Zn4HgSTe4 [R3m] | SOGGA | volume of the conventional unit cell (hexagonal axes): 810.7 Å³ | number of formula units Z: 3
Ba7In2Se6F8 [C2/m] | DFT-r2SCAN | volume of the conventional unit cell (Z = 2): 1116 Å³ | volume per atom: 24.26 Å³
NiCaO2 [P4/mmm] | DFT-r2SCAN | volume of the conventional unit cell (Z = 1): 45.60 Å³
Au5Mg3 [Cmmm] | DFT-r2SCAN | volume of the conventional unit cell: 278.6 Å³ | number of formula units Z: 2
NaCl-type LiH | DFT-PBEsol (remark: doubtful) | volume of the conventional unit cell (Z = 4): 63.06 Å³
ZnNi2RuSc4 [R-3m] | DFT-r2SCAN | volume of the conventional unit cell (hexagonal axes, Z = 3): 395.8 Å³ | volume per atom: 16.49 Å³
Ti2HfBa3O9 [P-3m1] | SevenNet-0 (machine-learned potential) | volume of the conventional unit cell (15 atoms): 205.1 Å³
GaInAsSb [Pmm2] | DFT (LDA) | volume of the conventional unit cell: 110.9 Å³ | number of formula units Z: 1